[DFT (r2SCAN)] Ag6LaBa2 [P6/mmm, no. 191]: enthalpy of formation = -0.26 eV/atom
[DFT (r2SCAN)] Hf2TaC3 [Pnma]: Hf 5d projected DOS at the Fermi level (states/eV per Hf atom) = 0.19, Ta 5d projected DOS at the Fermi level (states/eV per Ta atom) = 0.39, C 2p projected DOS at the Fermi level (states/eV per C atom) = 0.15
[DFT (r2SCAN)] NiCuBiS3 [P212121, no. 19]: centroid of the occupied Ni 3d PDOS (E_VBM = 0) = -1.91 eV, sulfur 3p occupation number per atom = 4.7, centroid of the occupied S 3p PDOS (E_VBM = 0) = -3.86 eV
[hybrid DFT (HSE06)] Ta2AlC MAX phase [P63/mmc], -2.4% biaxial strain in the (10-10) plane: average DOS within approximately ±0.2 eV of the Fermi level = 0.269 states/eV per atom, energy difference ΔE with respect to the unstrained lattice = 21.48 meV/atom, ⟨σ_∥⟩ (tension positive) = -10.65 GPa
[r2SCAN + SOC] Ir3CrY2 [R-3m, no. 166]: orbital moment per Y atom (M ∥ c) = -0.002 μB, chromium orbital moment m_orb for S ∥ a = 0.021 μB
[r2SCAN+rVV10] PdY2Te [R-3m, no. 166]: tellurium 5p occupation number per atom = 4.6, band center ε_5p − E_F of occupied Te states = -3.66 eV
[DFT (r2SCAN)] Ta5Ge3B [P63/mcm, no. 193]: shear modulus G = 123 GPa, Young's modulus of elasticity = 311 GPa, Poisson's ratio = 0.26, crystallographic density D_x = 13.8 g/cm3, hydrostatic bulk modulus = 218 GPa, universal anisotropic index = 0.02
[r2SCAN+rVV10] ZrBa2Te2S2 [I4/mmm, no. 139], at 300 K: frequency at 50% cumulative lattice thermal conductivity = 55 cm⁻¹, frequency at 90% cumulative lattice thermal conductivity = 182 cm⁻¹